| Crystal | Space group | Case | Method | Remark | Result |
|---|---|---|---|---|---|
| Y3NbO7 | P-1, No. 2 | - | DFT (r2SCAN) | without LO-TO splitting | highest zone-center phonon frequency 867 cm-1 |
| Li3NpSe4 | P2/c, No. 13 | - | hybrid DFT (HSE06) | - | computed least direct gap 0.92 eV |
| PdSiSe3 | C2/m, No. 12 | at T = 600 K | r²SCAN+rVV10 | - | median speed (heat carriers along the worst direction) 0.92 km/s; median lifetime (heat carriers along the worst direction) 14 ps |
| Ir3Si | I4/mcm, No. 140 | temperature: 1600 | PET-MAD, by classical dynamics at 300 K | - | linear thermal expansion at 300 K in dynamics under a universal potential 8.7 10⁻⁶/K |